First-principles data

Calculations on MnFeGa (P4/nmm) with DFT-r2SCAN yield a unit cell volume (6 atoms) of 79.86 Å³.
Calculations on Li3MoO3F3 (R3) with DFT-PBEsol yield a unit cell volume (hexagonal axes, Z = 3) of 305.4 Å³.